Simulation summary

Calculations on MgPd3 [I4/mmm] with DFT-PBEsol yield a cell volume (Z = 2) of 119.6 Å³.
With DFT-r2SCAN, we obtain for CeMn2Al10 [Cmcm, orthorhombic] a cell volume (52 atoms) of 847.1 Å³.
With r2SCAN+rVV10, we obtain for C4H4CdN10 [Pbcn, orthorhombic] a cell volume of 785.8 Å³ and a number of formula units Z of 4.
Calculations on Ga4SiS4 [I-4, tetragonal] with DFT-HSE06 yield a cell volume (Z = 2) of 401.0 Å³ and a volume per atom of 22.28 Å³.
With EAM (force field), we obtain for WMoPt2 [Pmm2, orthorhombic] a cell volume of 65.50 Å³ and a number of formula units Z of 1.
With r2SCAN+rVV10, we obtain for TlBiSe2 [P63/mmc, hexagonal] a cell volume (Z = 2) of 235.8 Å³ and a volume per atom of 29.48 Å³.
With DFT-r2SCAN, we obtain for Ba3Sr3Ge2O2 [R-3m] a cell volume (hexagonal axes) of 850.5 Å³, a number of atoms in the cell of 30 and a volume per atom of 28.35 Å³.
With PW91, we obtain for Ag2S [Pn-3m, cubic] a cell volume of 160.6 Å³ and a number of formula units Z of 2.
With DFT-PBE, we obtain for NaInI4 [F222] a cell volume of 6781 Å³ and a number of atoms in the cell of 72.
Calculations on TiS2 [P-3m1, trigonal] with GFN1-xTB (tight binding) (remark: doubtful: it relaxed to a cell whose proportions differ from the given one's by over 8%) yield a cell volume of 51.94 Å³, a number of formula units Z of 1 and a volume per atom of 17.31 Å³.
With DFT-r2SCAN, we obtain for Ca2YInO [P4/mmm, tetragonal] a cell volume of 111.5 Å³, a number of atoms in the cell of 5 and a volume per atom of 22.30 Å³.
With MACE-MPA-0 (machine-learned potential), we obtain for La2YAlO6 [P4/mmm] a cell volume of 136.5 Å³ and a number of formula units Z of 1.